Simulation summary

Within PBEsol on HSE06 bands + spin-orbit coupling, SiC in P-6m2 (-2% uniaxial strain along [0001]) is found to have a 300 K electron mobility averaged over x, y and z of 270.6 cm2/V·s, a μe along the stress axis at 300 K of 99.86 cm2/V·s, an average electron mobility perpendicular to the stress at 300 K of 356.0 cm2/V·s, a directionally averaged hole mobility at 300 K of 70.59 cm2/V·s, a μp (∥ stress, 300 K) of 35.89 cm2/V·s and an average μh normal to the stress axis at 300 K of 87.94 cm2/V·s. Experimentally, unstrained SiC (phase not stated) has a hole mobility of 40 cm²/(V s) (300 K, drift mobility, purest material). Experimentally, unstrained SiC (α) has an electron mobility of 400 cm²/(V s) (300 K, pure material). Within r²SCAN, the rhodium palladium boride RhPd3B2 in Pm is found to have a 450 nm reflectance of 43 %, a 550 nm reflectance of 46 %, a 633 nm reflectance of 50 % and a 650 nm reflectance of 50 %. Within r²SCAN, the scandium indium selenide Sc2InSe4 in Cmcm is found to have a mean force-constant self-term for Sc of 103 N/m, a mean force-constant self-term for In of 48 N/m and a mean force-constant self-term for Se of 89 N/m. MgPd2PtO6 in Cmmm was studied in r2SCAN + spin-orbit coupling (remark: The undoped crystal's own electrons and holes change the coefficient by 10 μV/K or more up to 10²⁰ per cm³ at 300 K, up to 10²⁰ at 600 K and up to 10²¹ at 900 K, and the second set's often at heavier doping and lower temperature too. Those values hang on the gap, and on giving electrons and holes the same relaxation time. r2SCAN usually makes a gap too narrow. HSE06 gives these bands a gap of 0.32 eV), where its electrical conductivity per relaxation time σ/τ of the undoped material at 300 K equals 3.4 ×10¹⁸ per Ω m s, its electrical conductivity per relaxation time σ/τ of the undoped material at 600 K equals 12 ×10¹⁸ per Ω m s and its electrical conductivity per relaxation time σ/τ of the undoped material at 900 K equals 22 ×10¹⁸ per Ω m s. YNiRh intermetallic in P-6m2 was studied in HISS, where its atomic volume equals 17.9 Å³/atom. Within rSCAN, Li2Al2SSe3 in C2 is found to have an atomic volume of 22.3 Å³/atom. the hafnium scandium boride HfScB4 in P6/mmm was studied in GGA-PBEsol, where its atomic volume equals 9.8 Å³/atom. amorphous germanium-phosphorus-tellurium (18 at.% Ge, 7 at.% P and 75 at.% Te) was studied in r2SCAN+rVV10 (remark: a learned potential made the glass; this method failed its lab check; its conductivities tend to be low), where its Allen-Feldman thermal conductivity at 100 K equals 0.121 W/mK, its Allen-Feldman thermal conductivity at 150 K equals 0.125 W/mK, its Allen-Feldman thermal conductivity at 200 K equals 0.126 W/mK, its Allen-Feldman thermal conductivity at 250 K equals 0.127 W/mK, its Allen-Feldman thermal conductivity at 400 K equals 0.128 W/mK and its Allen-Feldman thermal conductivity at 500 K equals 0.128 W/mK. MgLa2SiSe6 in R-3 was studied in r2SCANh, where its computed min. direct gap equals 1.364 eV. Within r²SCAN, the (1 0 0) surface of iridium germanide Ir2Ge5 in C2/c is found to have a γ_surf of 0.79 J/m². Within r²SCAN, Zr2ON2 in P1 is found to have a hole eff. mass (16° from [1−10]) of 1.5 m_e, an effective mass of holes at 16° to the ab-plane normal of 1.6 m_e and a hole eff. mass (4° from [110]) of 4.4 m_e. Within r2SCAN+U, the rubidium cerium zinc bromide RbCeZn2Br8 in R-3 is found to have a per-atom electron population of the occupied Rb(4p) states of 6.0, a centroid of the occupied Rb 4p PDOS (E_VBM = 0) of -9.99 eV, a per-atom electron population of the occupied Ce(5d) states of 1.5, a per-atom electron population of the occupied Ce(4f) states of 1.2, a centroid of the occupied Ce 4f PDOS (E_VBM = 0) of -0.10 eV and a per-atom electron population of the occupied Zn(3d) states of 10. Within PET-MAD-S 1.6 (machine-learned potential), the (1 1 0) surface of barium palladium zinc antimonide BaPdZnSb2 in P4/nmm (thickness t = 9.5 Å) is found to have a γ_surf of 0.63 J/m². the ruthenium gold antimonide RuAuSb6 in C2/m was studied in r2SCAN+rVV10, where its volumetric mass density equals 8.08 g/cc, its energy relative to competing phases equals 19 meV/atom, its cohesive energy (E_coh) equals 3.52 eV atom⁻¹ and its density of states at the Fermi level equals 0.44 per eV per atom. Sr2Pd3PtBi4 intermetallic in P-4m2 was studied in r2SCAN+rVV10, where its width of the hyperbolic frequency range equals 0.00 eV and its avg. Im ε_inter for λ from 800 to 2500 nm equals 35. Within r²SCAN, the zirconium iron cobalt phosphide Zr4FeCoP2 in Pm is found to have a Zr 4d PDOS at EF (states/eV/Zr atom) of 0.60, a Fe 3d PDOS at EF (states/eV/Fe atom) of 0.60, a Co 3d PDOS at EF (states/eV/Co atom) of 0.63 and a P 3p PDOS at EF (states/eV/P atom) of 0.11. Within GGA-PBEsol, the strontium silver antimonide SrAg4Sb2 in R-3m (uniaxially strained by +2% along [11-20]) is found to have a lowest optical phonon frequency at Γ (imaginary shown as negative) of 41.09 cm-1. Zr6CO2N3 in C2/m was studied in r²SCAN, where its per-atom electron population of the occupied Zr(4d) states equals 2.6, its EF-referenced center of mass of the occupied Zr 4d partial DOS equals -4.14 eV, its per-atom electron population of the occupied C(2p) states equals 3.3, its EF-referenced center of mass of the occupied C 2p partial DOS equals -4.02 eV, its per-atom electron population of the occupied O(2p) states equals 5.0 and its EF-referenced center of mass of the occupied O 2p partial DOS equals -6.97 eV. Ta3Ru intermetallic in P4/mmm was studied in r²SCAN, where its atomic volume equals 16.8 Å³/atom. N-type carriers in BaMg2(PO4)2 in R-3 was studied in HSE06 + spin-orbit coupling, where its absolute Seebeck coefficient S(T = 900 K) at doping level N = 1e+18 cm⁻³ equals -529 μV K⁻¹, its absolute Seebeck coefficient S(T = 900 K) at doping level N = 1e+19 cm⁻³ equals -333 μV K⁻¹ and its absolute Seebeck coefficient S(T = 900 K) at doping level N = 1e+20 cm⁻³ equals -152 μV K⁻¹. Within r²SCAN, dilute vanadium replacing tungsten in ω-WB2 (remark: with a chemical potential of -0.51 eV for the replaced atom) is found to have a solution enthalpy referenced to the pure solute element of -1.84 eV. Within r²SCAN, the niobium vanadium phosphide NbV2P in Cmcm is found to have a B0 of 215 GPa. the holmium sulfide Ho5S7 in C2/m was studied in r²SCAN, where its unscreened free-carrier plasma energy ħω_p equals 2.23 eV, its lowest bare plasma energy over all polarisations equals 0.98 eV, its lowest plasmon frequency equals 1.27 eV, its optical transparency window width ΔE above the plasmon equals 0.21 eV, its fraction of incident sunlight absorbed by an opaque specimen equals 77 % and its daylight transmission at 10 nm thickness equals 87 %. Ba2Zn3Sn intermetallic in Pmm2 was studied in HSE, where its N(E) within ~0.2 eV of EF equals 0.464 states/eV per atom.